r²SCAN+rVV10 predicts that rock-salt BiSm has a R(450 nm) of 41 %, a R(550 nm) of 40 %, a R(633 nm) of 40 % and a R(650 nm) of 40 %.
r²SCAN gives Sr6Ba7 [Cm] a hull distance of 92 meV per atom, a cohesion energy of 1.85 eV atom⁻¹ and a density of 2.99 g/cm³.
r²SCAN+rVV10 shifted to the HSE06 gap predicts that Cs4AuHF2 [P2/m] has a RI at 589 nm (28° from the c axis) of 1.84, a refractive index at 589 nm for light polarized at 46° to a of 1.84 and a refractive index for 589 nm light polarised parallel to the b-axis of 1.85.
r²SCAN predicts that HgCd2MgSe4 [I-42m] (+2.4% (001) biaxial strain, out-of-plane dimension fixed) has a minimum optical phonon frequency ω_min at the Γ point (imaginary modes negative) of 37.39 cm⁻¹.